Computed values

## Cs3KAu2AsP (space group Pm)
HSE results
calculated energy band gap: 1.4 eV

## Al2TeO6 (space group P42/mnm), (110) surface, ending in 3 O over Al4Te2O6
r²SCAN results
surface energy γ: 1.6 J/m^2

## SrAl2Sb2 (space group R-3m), electrons
HSE06 + spin-orbit coupling results
S (300 K, doping 1e+18 cm⁻³): -498 μV K⁻¹
S (300 K, doping 1e+19 cm⁻³): -304 μV K⁻¹
S (300 K, doping 1e+20 cm⁻³): -126 μV K⁻¹
S (300 K, doping 1e+21 cm⁻³): -29 μV K⁻¹

## Ca2YOsO6 (space group P2_1/c, no. 14)
r²SCAN results
energy above hull (E_hull): 4 meV/atom
cohesive energy of the solid: 6.09 eV per atom
volumetric mass density: 5.89 g/cm³
ΔHf (incl. SOC): -2.750 eV per atom